First-principles data

crystal  space group  functional  remark  energy of mixing from Be and Hf in the P63/mmc structure [meV/atom]
orthorhombic HfBe intermetallic  #65  PET-OMAD-S (machine-learned potential)  doubtful: the cell and its end members may not have kept one structure  -117.9